First-principles data

Crystal, Space group, Method, Result
As2TeI, R-3m, r2SCAN+rVV10, formation energy relative to the convex hull 61 meV atom⁻¹; cohesive energy of the solid 2.55 eV atom⁻¹; electronic DOS g(EF) 0.02 per eV per atom; bare electronic specific heat coefficient γ 0.20 mJ/(mol K²); calculated density 5.64 g/cm3; ΔHf (incl. SOC) -0.028 eV atom⁻¹
Ba₄Pt₂I, R3̄m, r2SCAN+rVV10, formation energy relative to the convex hull 0.0 meV atom⁻¹; cohesive energy of the solid 4.27 eV atom⁻¹; electronic DOS g(EF) 0.45 per eV per atom; bare electronic specific heat coefficient γ 7.42 mJ/(mol K²); calculated density 6.23 g/cm3; ΔHf (incl. SOC) -0.998 eV atom⁻¹
Pd₈Al₁₇Si₄, I4₁/a, r2SCAN meta-GGA, formation energy relative to the convex hull 107 meV atom⁻¹; cohesive energy of the solid 4.33 eV atom⁻¹; electronic DOS g(EF) 0.27 per eV per atom; bare electronic specific heat coefficient γ 18.3 mJ/(mol K²); calculated density 5.32 g/cm3
Sc₂FeRu₃, R3̄m, r2SCAN meta-GGA, formation energy relative to the convex hull 24 meV atom⁻¹; cohesive energy of the solid 5.63 eV atom⁻¹; electronic DOS g(EF) 0.69 per eV per atom; bare electronic specific heat coefficient γ 9.78 mJ/(mol K²); calculated density 7.87 g/cm3
Li4MnPu3Se8, R-3m, r2SCAN meta-GGA, formation energy relative to the convex hull 7 meV atom⁻¹; cohesive energy of the solid 4.04 eV atom⁻¹; electronic DOS g(EF) 0.53 per eV per atom; bare electronic specific heat coefficient γ 20.0 mJ/(mol K²); calculated density 6.49 g/cm3; ΔHf (incl. SOC) -1.569 eV atom⁻¹
Ba₂Mg₃Cu₂, C2/m, r2SCAN meta-GGA, formation energy relative to the convex hull 70 meV atom⁻¹; cohesive energy of the solid 2.45 eV atom⁻¹; electronic DOS g(EF) 0.60 per eV per atom; bare electronic specific heat coefficient γ 9.87 mJ/(mol K²); calculated density 4.05 g/cm3
Ca₅LaPd₆, Cmmm, r2SCAN meta-GGA, formation energy relative to the convex hull 12 meV atom⁻¹; cohesive energy of the solid 3.94 eV atom⁻¹; electronic DOS g(EF) 0.27 per eV per atom; bare electronic specific heat coefficient γ 7.6 mJ/(mol K²); calculated density 6.11 g/cm3
Ti2PtCu3, Fddd, r2SCAN meta-GGA, formation energy relative to the convex hull 69 meV atom⁻¹; cohesive energy of the solid 4.80 eV atom⁻¹; electronic DOS g(EF) 0.44 per eV per atom; bare electronic specific heat coefficient γ 6.18 mJ/(mol K²); calculated density 9.69 g/cm3; ΔHf (incl. SOC) -0.344 eV atom⁻¹